{"compound": "hexagonal CsAgBrF", "space_group": "P6_3mc, no. 186", "method": "r2SCAN+rVV10", "hole eff. mass (ab plane) [m_e]": 0.94, "mh* along c [m_e]": 38}
{"compound": "trigonal KTlReCl6", "space_group": "P-31c, no. 163", "method": "r2SCAN+rVV10", "hole eff. mass (ab plane) [m_e]": 5.3, "mh* along c [m_e]": 5.5}
{"compound": "monoclinic RbPaI6", "space_group": "C2/m, no. 12", "method": "r2SCAN+rVV10", "hole eff. mass (b direction) [m_e]": 0.64, "m*h (5° off [10−1]) [m_e]": 1.3, "m*h (18° off [101]) [m_e]": 3.3}
{"compound": "YTh3O8", "space_group": "C2/m", "method": "r2SCAN meta-GGA", "hole eff. mass (b direction) [m_e]": 2.1, "mh at 5° to the (100) plane normal [m_e]": 3.2, "hole effective mass at 5° from the c axis [m_e]": 4.6}
{"compound": "Dy3ReO7", "space_group": "C2221", "method": "r2SCAN meta-GGA", "mh* along c [m_e]": 1.6, "hole eff. mass (b direction) [m_e]": 4.6, "hole effective mass along [100] [m_e]": 7.8}
{"compound": "orthorhombic LaSbS3", "space_group": "Pnma, no. 62", "method": "r2SCAN meta-GGA", "hole effective mass along [100] [m_e]": 0.63, "hole eff. mass (b direction) [m_e]": 1.0, "mh* along c [m_e]": 2.6}
{"compound": "Ca3Pa2MgP6", "space_group": "C2/m", "method": "r2SCAN meta-GGA", "hole eff. mass (b direction) [m_e]": 2.3, "effective hole mass along a direction 9° from the a axis [m_e]": 2.4, "hole effective mass at 9 degrees from the direction perpendicular to the ab plane [m_e]": 4.5}
{"compound": "Cs2PuBr5Cl", "space_group": "I4mm", "method": "r2SCAN+rVV10", "hole eff. mass (ab plane) [m_e]": 4.9, "mh* along c [m_e]": 2.8}
{"compound": "rhombohedral Al3CrO6", "space_group": "R3, no. 146", "method": "r2SCAN+U", "hole eff. mass (ab plane) [m_e]": 11, "mh* along c [m_e]": 9.7}
{"compound": "rhombohedral MgPt3(SO4)6", "space_group": "R3, no. 146", "method": "r2SCAN meta-GGA", "hole eff. mass (ab plane) [m_e]": 39}
{"compound": "SiB3", "space_group": "Imma", "method": "r2SCAN meta-GGA", "hole effective mass along [100] [m_e]": 0.36, "mh* along c [m_e]": 0.72, "hole eff. mass (b direction) [m_e]": 5.5}
{"compound": "triclinic C20H30N2O6P2", "space_group": "P-1, no. 2", "method": "r2SCAN+rVV10", "hole effective mass along [100] [m_e]": 2.1}
{"compound": "orthorhombic Sr6Br7Cl5", "space_group": "Amm2, no. 38", "method": "r2SCAN+rVV10", "hole eff. mass (b direction) [m_e]": 2.7, "mh* along c [m_e]": 6.3}
{"compound": "monoclinic tribasic copper chloride (Cu2(OH)3Cl)", "space_group": "P2_1/c, no. 14", "method": "r2SCAN meta-GGA", "hole effective mass along [100] [m_e]": 2.1}
{"compound": "rhombohedral Bi2Po2Se", "space_group": "R-3m, no. 166", "method": "r2SCAN+rVV10", "hole eff. mass (ab plane) [m_e]": 0.15, "mh* along c [m_e]": 0.087}
{"compound": "TbCmV2O8", "space_group": "I-4m2", "method": "r2SCAN meta-GGA", "hole eff. mass (ab plane) [m_e]": 24, "mh* along c [m_e]": 5.8}
{"compound": "KNaIn2Br4", "space_group": "P2/m", "method": "r2SCAN+rVV10", "hole effective mass mh* normal to the (001) plane [m_e]": 0.69, "hole eff. mass (b direction) [m_e]": 3.9, "hole effective mass along [100] [m_e]": 3.9}
{"compound": "monoclinic CsTlSe4", "space_group": "Cm, no. 8", "method": "r2SCAN+rVV10", "hole eff. mass (b direction) [m_e]": 0.73, "hole effective mass at 18° from the c axis [m_e]": 1.2, "mh at 18° to the (100) plane normal [m_e]": 2.4}
{"compound": "orthorhombic Cu2MgO4", "space_group": "Cmcm, no. 63", "method": "r2SCAN meta-GGA", "hole eff. mass (b direction) [m_e]": 1.6, "mh* along c [m_e]": 2.5, "hole effective mass along [100] [m_e]": 2.8}
{"compound": "SrSiF6", "space_group": "R-3", "method": "r2SCAN meta-GGA", "hole eff. mass (ab plane) [m_e]": 18, "mh* along c [m_e]": 9.5}
{"compound": "triclinic C14H20O3", "space_group": "P-1, no. 2", "method": "r2SCAN+rVV10", "m*h (15° off [10−1]) [m_e]": 5.1, "m*h (19° off [101]) [m_e]": 8.7, "hole mass mh at 11° off the b-axis [m_e]": 20}
{"compound": "orthorhombic U(PO4)F", "space_group": "Pnma, no. 62", "method": "r2SCAN+U", "hole eff. mass (b direction) [m_e]": 18, "hole effective mass along [100] [m_e]": 19}
{"compound": "RbRh(PO4)2", "space_group": "C2/m", "method": "r2SCAN meta-GGA", "mh at 7° to the (100) plane normal [m_e]": 7.2, "hole eff. mass (b direction) [m_e]": 8.1, "hole effective mass at 7° from the c axis [m_e]": 35}
{"compound": "orthorhombic Mg2TaN3", "space_group": "Cmc2_1, no. 36", "method": "r2SCAN meta-GGA", "mh* along c [m_e]": 0.86, "hole eff. mass (b direction) [m_e]": 3.1, "hole effective mass along [100] [m_e]": 5.5}